- ordered Ga<sub>0.875</sub>Al<sub>0.125</sub>Se<sub>0.625</sub>S<sub>0.375</sub> (space group P3m1), under biaxial strain of +0.75% in the (0001) plane: HSE06+D3 strain normal to the (0001) plane -0.382 %
- Mg2PdZnGa (space group P21/m): DFT (r2SCAN) interband ε2 (3 eV) 13, interband ε2 (5 eV) 3.9
- indium chromium selenide (InCr<sub>5</sub>Se<sub>8</sub>) (space group F-43m): r2SCAN + spin-orbit coupling spin magnetisation 0.64 T
- Pd(111) on Y2SiO5(−111) (X2 oxyorthosilicate structure): r2SCAN+rVV10 spacing 2.05 Å